formula & space group & theory & free-carrier plasma frequency [eV] & Fermi velocity v$_F$ (rms) [×10⁵ m/s] & resistivity–mean free path product (ρλ) [×10⁻¹⁶ Ω m²] & ħω_p,min [eV] & ω$_p$,max [eV] & figure of merit ρλ along the optimal transport axis [×10⁻¹⁶ Ω m²] \\
\hline
Zr4CuAu & P4/mmm & DFT (r2SCAN) & 3.28 & 3.73 & 18.9 & 2.94 & 3.43 & 16.5 \\